Calculated properties

Compound	Space group	Functional	Result
cubic BaZrO3	Pm-3m	GGA-PBEsol	cell volume V 73.01 Å³; number of atoms in the cell 5
Ba4Zr3TiO12	Im-3m, No. 229	HSE	conventional cell volume 567.2 Å³; number of atoms in the cell 40; volume per atom 14.18 Å³
MoReS4	Pm, No. 6	PBE+D3(BJ)	unit cell volume 102.1 Å³; number of formula units Z 1
MoOF3	P42/mnm, No. 136	r²SCAN+rVV10	conventional cell volume (Z = 4) 256.0 Å³; volume per atom 12.80 Å³